First-principles data

Formula & Space group & Theory & Remark & Result \\
\hline
CsNbTeO$_{6}$ & Ima2 & r2SCAN meta-GGA & - & net moment per formula unit 0.00 μB \\
Y3MoO6 & R-3 & PBEsol+SOC & doubtful & magnetic moment per formula unit 0.00 μB \\
CsMnFeO$_{6}$ & P-31m & HSE06 hybrid DFT & not the ground state & net magnetisation per formula unit 4.98 μB \\
Ta$_{2}$FeNiGe$_{2}$ & Pmn2$_{1}$ & r2SCAN meta-GGA & - & net magnetisation 0.00 μB per formula unit \\
Ca$_{2}$NiMoO$_{6}$ & R3 & r²SCAN+U & - & total magnetic moment per formula unit 0.00 μB \\
Ge$_{3}$SiO$_{8}$ & I-42m & r2SCAN meta-GGA & - & net magnetisation 0.00 μB per formula unit \\
MnAgIn$_{2}$Te$_{4}$ & I-42m & HSEsol & another spin order may be lower & net moment per formula unit 4.09 μB \\
defect chalcopyrite MnGa$_{2}$S$_{4}$ & - & DFT (PBEsol) & other calculations of this phase find no net moment & magnetic moment 5.00 μB/formula unit \\
TlInS & P31m & r²SCAN+rVV10 & - & total magnetic moment 0.00 μB per formula unit \\
Ba$_{15}$SrZr$_{4}$Ti$_{12}$O$_{48}$ & R3m & HSE06 hybrid DFT & - & net moment 0.00 μB/formula unit \\
LiSc2Te4 & Fd-3m & r²SCAN+rVV10 & - & net magnetic moment 0.00 μB per formula unit \\
YSc$_{3}$ & Cmcm & r2SCAN meta-GGA & - & magnetic moment per formula unit 0.00 μB \\
Ir$_{2}$NiAu$_{2}$ & R-3m & DFT (PBEsol) & - & total spin moment 0.08 μB per formula unit \\
TaMo$_{2}$O$_{8}$ & Cm & r²SCAN+U & - & total magnetic moment 0.00 μB/formula unit \\
Y$_{6}$Ni$_{2}$Pt & Immm & r2SCAN meta-GGA & - & total magnetic moment per formula unit 0.00 μB \\
HfTiMnNiSi$_{2}$ & P2$_{1}$/m & r²SCAN+rVV10 & - & magnetic moment 0.00 μB per formula unit \\
BeSiO$_{3}$ & R-3c & HSE06 hybrid DFT & - & net magnetic moment 0.00 μB per formula unit \\
VZr2N3 & I4/mmm & WC & another spin order may be lower & magnetic moment 1.38 μB/formula unit \\
LiTl$_{3}$Pu$_{2}$S$_{6}$ & C2/m & r²SCAN+rVV10 & - & total spin moment per formula unit 0.00 μB \\
Rb$_{3}$Pu$_{2}$TiSe$_{6}$ & C2/m & r²SCAN+rVV10 & - & total magnetic moment 11.00 μB/formula unit \\
Sr3Ru2O7 & I4/mmm & DFT (PBEsol) & - & magnetic moment per formula unit 3.45 μB \\
ZrNbGe & I4/mmm & r2SCAN meta-GGA & - & total magnetic moment 0.00 μB per formula unit \\
MnSeO$_{3}$F & P2$_{1}$/c & r2SCAN meta-GGA & another spin order may be lower & magnetic moment 4.00 μB/formula unit \\
SrMgVF$_{6}$ & C2/c & r²SCAN+U & - & magnetic moment 0.00 μB per formula unit \\
MoSi2-type Zr$_{2}$Pd & - & r2SCAN meta-GGA & - & total magnetic moment per formula unit 0.00 μB \\
Ca$_{11}$CdW$_{2}$O$_{12}$F$_{12}$ & P1 & r²SCAN+rVV10 & - & net moment 0.00 μB/formula unit \\
Hf$_{2}$MoCoIr$_{2}$Si$_{3}$ & Amm2 & r2SCAN meta-GGA & another spin order may be lower & magnetic moment 1.49 μB per formula unit \\
CrNi$_{3}$S$_{4}$ & P-43m & PBEsol+SOC & - & net moment per formula unit 0.65 μB \\
GeIr$_{2}$O$_{7}$ & P4$_{2}$/mnm & r²SCAN+rVV10 & the magnetic order is undecided & total magnetic moment 0.23 μB per formula unit \\
ScV$_{4}$Cu$_{3}$O$_{12}$ & C2/m & PBE+U & - & net moment per formula unit 0.00 μB \\
rhombohedral Co3CuMnZr & R3m & r2SCAN meta-GGA & another spin order may be lower & magnetic moment per formula unit 7.08 μB \\
MgMnO$_{3}$ & Cmcm & PBEsol+U & not the ground state & total magnetic moment 3.0 μB per formula unit \\